DFT results

palladium nickel antimonide (PdNiSb) in F-43m, (110) surface, d_slab = 8.3 Å / DFT-LDA (remark: doubtful: it includes the strain energy of another functional's geometry) / surface energy γ 1.39 J/m2
copper(I) perrhenate (CuReO4) in Cmcm, (010) surface / r2SCAN+U+rVV10 / surface energy γ 0.33 J/m2
intermetallic TmZr5 in P-62m, (30-31) surface / DFT (r2SCAN) / surface energy γ 1.72 J/m2
ZnTeO4 in P21/c, (10-1) surface / DFT (r2SCAN) / surface energy γ 1.01 J/m2